Simulation summary

r2SCAN+U gives Sr3LaMn4O12 (space group P-42m) a total magnetic moment of 13.0 μB per formula unit.
DFT-HSE06 predicts that KCo2Se2 (space group I4/mmm) (remark: doubtful: it relaxed to a cell whose proportions differ from the given one's by over 8%; other calculations of this phase find no net moment) has a magnetic moment of 5.0 μB/formula unit.
DFT-r2SCAN gives Ba3SiS5 (space group Pnma) a total spin moment per formula unit of 0.00 μB.
r2SCAN+rVV10 predicts that NaSr4N2I3 (space group R-3m) has a magnetic moment per formula unit of 0.00 μB.
DFT-r2SCAN gives Cs2PbGe (space group P-42c) a total spin moment per formula unit of 0.00 μB.
DFT-r2SCAN gives Na2Li3CrF8 (space group R-3m) (remark: another spin order may be lower) a magnetic moment per formula unit of 3.00 μB.
DFT-r2SCAN predicts that Sc2NiIn8 (space group P4/mmm) has a net magnetic moment of 0.00 μB/formula unit.
r2SCAN+rVV10 gives C10H18AuClCuN4O4 (space group C222_1) a magnetic moment per formula unit of 0.00 μB.
WC predicts that WCo (space group Pm-3m) (remark: not the ground state) has a total magnetic moment of 1.73 μB/formula unit.
DFT-r2SCAN gives RbMgSb (space group P4/nmm) a total magnetic moment per formula unit of 0.00 Bohr magnetons.
MS2 predicts that Mn2SiO4 (space group Pnma) (remark: in its own antiferromagnetic order) has a total spin moment of 0.00 μB/formula unit.
r2SCANh gives AgCuB2S4 (space group I-4) a total spin moment of 0.00 μB per formula unit.
DFT-r2SCAN gives Sr3Cr2N8 (space group R-3m) (remark: another spin order may be lower) a net magnetic moment of 6.00 μB per formula unit.
BLYP gives europium diselenide (EuSe2) (space group I4/mcm) a net moment of 6.97 μB/formula unit.
DFT-r2SCAN gives RbYCr2O6 (space group P4/mmm) (remark: another spin order may be lower) a total spin moment of 4.0 μB per formula unit.
DFT-r2SCAN gives Sc17Ti4Ta4C21 (space group P-1) (remark: the magnetic order is undecided) a total spin moment of 2.79 μB per formula unit.
DFT-r2SCAN predicts that Ti2TcAl (space group Fm-3m) has a total moment μ_tot of 0.00 μB per formula unit.
DFT-PBE gives CaMn2P2 (space group P-3m1) (remark: other calculations of this phase find no net moment) a net magnetic moment of 3.65 μB/formula unit.
LDA+U predicts that K2NiF4-type Sr2CrO4 (remark: other calculations of this phase find no net moment) has a magnetic moment per formula unit of 2.00 μB.
DFT-PBE gives LaLu2BiO6 (space group R3) a magnetic moment of 0.00 μB per formula unit.
rMS-RPBEl gives Ta2Mn3Al (space group P4/mmm) (remark: another spin order may be lower) a magnetic moment of 1.71 μB per formula unit.
DFT-r2SCAN predicts that L21 Ni2MnIn has a total magnetic moment per formula unit of 4.8 Bohr magnetons.
TASK predicts that Mn2CoIn (space group F-43m) (remark: not the ground state) has a magnetic moment per formula unit of 9.04 μB.
DFT-r2SCAN gives Zn2PN3 (space group Cmc2_1) a magnetic moment of 0.00 μB per formula unit.